Computed values

Within r2SCAN+rVV10, Li2ScGaBr6 in No. 146 is found to have an electrons per atom (filled shells, Sc 3d) of 1.5, an electrons per atom (filled shells, Ga 4s) of 1.9, a band centre from the valence band top (filled shells, Ga 4s) of -2.88 eV, an electrons per atom (filled shells, Ga 4p) of 1.0, an electrons per atom (filled shells, Br 4p) of 5.5 and a band centre from the valence band top (filled shells, Br 4p) of -2.49 eV.
Rb2NaAl2(PO4)3 in P21/c was studied in r²SCAN, where its electrons per atom (filled shells, Rb 4p) equals 6.0, its band centre from the valence band top (filled shells, Rb 4p) equals -8.59 eV, its electrons per atom (filled shells, Al 3p) equals 0.7, its band centre from the valence band top (filled shells, Al 3p) equals -5.22 eV, its electrons per atom (filled shells, P 3p) equals 1.1 and its band centre from the valence band top (filled shells, P 3p) equals -5.20 eV.
Na4CrTi3S8 in No. 160 was studied in r²SCAN, where its electrons per atom (filled shells, Cr 3d) equals 4.7, its band centre from the valence band top (filled shells, Cr 3d) equals -3.34 eV, its electrons per atom (filled shells, Ti 3d) equals 2.7, its band centre from the valence band top (filled shells, Ti 3d) equals -2.80 eV, its electrons per atom (filled shells, S 3p) equals 4.9 and its band centre from the valence band top (filled shells, S 3p) equals -3.76 eV.
Mg2NiAu in No. 123 was studied in r²SCAN, where its electrons per atom (filled shells, Ni 3d) equals 9.1, its band centre from the Fermi level (filled shells, Ni 3d) equals -1.64 eV, its electrons per atom (filled shells, Au 5d) equals 9.8 and its band centre from the Fermi level (filled shells, Au 5d) equals -5.15 eV.
C16H10F2N2 in P21/c was studied in r2SCAN+rVV10, where its electrons per atom (filled shells, C 2p) equals 2.8, its band centre from the valence band top (filled shells, C 2p) equals -5.03 eV, its electrons per atom (filled shells, H 1s) equals 0.7, its band centre from the valence band top (filled shells, H 1s) equals -5.90 eV, its electrons per atom (filled shells, N 2p) equals 3.6 and its band centre from the valence band top (filled shells, N 2p) equals -3.94 eV.
Tl2ScInF6 in No. 148 was studied in r²SCAN, where its electrons per atom (filled shells, In 5s) equals 1.7, its band centre from the valence band top (filled shells, In 5s) equals -1.50 eV, its electrons per atom (filled shells, In 5p) equals 0.5, its band centre from the valence band top (filled shells, In 5p) equals -4.66 eV, its electrons per atom (filled shells, F 2p) equals 5.6 and its band centre from the valence band top (filled shells, F 2p) equals -4.13 eV.
Within r²SCAN, Ba3LaTa2O9 in No. 164 is found to have an electrons per atom (filled shells, Ta 5d) of 2.5, a band centre from the Fermi level (filled shells, Ta 5d) of -6.73 eV, an electrons per atom (filled shells, O 2p) of 5.0 and a band centre from the Fermi level (filled shells, O 2p) of -5.78 eV.
Within r²SCAN, LiYbPb in P-6m2 is found to have an electrons per atom (filled shells, Pb 6p) of 3.2 and a band centre from the Fermi level (filled shells, Pb 6p) of -1.68 eV.
Within r2SCAN+rVV10, Ag2PtBr6 in No. 148 is found to have an electrons per atom (filled shells, Ag 4d) of 9.9, a band centre from the valence band top (filled shells, Ag 4d) of -1.98 eV, an electrons per atom (filled shells, Pt 5d) of 8.3, a band centre from the valence band top (filled shells, Pt 5d) of -3.93 eV, an electrons per atom (filled shells, Br 4p) of 5.3 and a band centre from the valence band top (filled shells, Br 4p) of -2.52 eV.
Zr2N in No. 164 was studied in r²SCAN, where its electrons per atom (filled shells, Zr 4d) equals 2.7, its band centre from the Fermi level (filled shells, Zr 4d) equals -2.09 eV, its electrons per atom (filled shells, N 2p) equals 4.1 and its band centre from the Fermi level (filled shells, N 2p) equals -4.96 eV.
Within r²SCAN, SnAs2O4 in No. 14 is found to have an electrons per atom (filled shells, Sn 5s) of 1.7, a band centre from the valence band top (filled shells, Sn 5s) of -4.12 eV, an electrons per atom (filled shells, Sn 5p) of 1.1, a band centre from the valence band top (filled shells, Sn 5p) of -3.46 eV, an electrons per atom (filled shells, As 4s) of 1.3 and a band centre from the valence band top (filled shells, As 4s) of -8.01 eV.
Y6PtZn5 in No. 65 was studied in r²SCAN, where its electrons per atom (filled shells, Y 4d) equals 2.4, its band centre from the Fermi level (filled shells, Y 4d) equals -1.98 eV, its electrons per atom (filled shells, Pt 5d) equals 9.0, its band centre from the Fermi level (filled shells, Pt 5d) equals -3.55 eV, its electrons per atom (filled shells, Zn 3d) equals 9.9 and its band centre from the Fermi level (filled shells, Zn 3d) equals -7.27 eV.
Within r²SCAN, CaRuF6 in R-3 is found to have an electrons per atom (filled shells, Ru 4d) of 5.5, a band centre from the valence band top (filled shells, Ru 4d) of -4.15 eV, an electrons per atom (filled shells, F 2p) of 5.6 and a band centre from the valence band top (filled shells, F 2p) of -4.87 eV.
RbKFe2Cl8 in C2/m was studied in r2SCAN+U+rVV10, where its electrons per atom (filled shells, Cl 3p) equals 5.6 and its band centre from the valence band top (filled shells, Cl 3p) equals -1.29 eV.
Within r2SCAN+rVV10, CsLi2(NH2)3 in No. 63 is found to have an electrons per atom (filled shells, Cs 5p) of 5.9, a band centre from the valence band top (filled shells, Cs 5p) of -8.41 eV, an electrons per atom (filled shells, N 2p) of 4.5, a band centre from the valence band top (filled shells, N 2p) of -3.00 eV, an electrons per atom (filled shells, H 1s) of 0.4 and a band centre from the valence band top (filled shells, H 1s) of -6.09 eV.
Within r²SCAN, Ca2NiAs2 in No. 12 is found to have an electrons per atom (filled shells, Ni 3d) of 9.0, a band centre from the Fermi level (filled shells, Ni 3d) of -1.69 eV, an electrons per atom (filled shells, As 4s) of 1.7, a band centre from the Fermi level (filled shells, As 4s) of -10.76 eV, an electrons per atom (filled shells, As 4p) of 4.4 and a band centre from the Fermi level (filled shells, As 4p) of -2.74 eV.